r2SCAN meta-GGA predicts that Zr5Cr [P4/mmm] has a minimum Zr–Cr interatomic distance of 2.96 angstrom and a distance between nearest zirconium atoms of 3.12 angstrom.

r²SCAN+U predicts that BaNiRuO6 [C2] has a minimum Ni–O interatomic distance of 1.83 angstrom, a minimum Ru–O interatomic distance of 1.84 angstrom and a minimum Ba–O interatomic distance of 2.65 angstrom.

r2SCAN meta-GGA gives Ba$_6$Sr$_2$Au [Fm-3m] a minimum Ba–Au interatomic distance of 3.23 angstrom and a minimum Ba–Sr interatomic distance of 4.57 angstrom.

r2SCAN meta-GGA predicts that AuAs$_3$ [Pmm2] has a distance between nearest arsenic atoms of 2.46 angstrom and a minimum Au–As interatomic distance of 2.68 angstrom.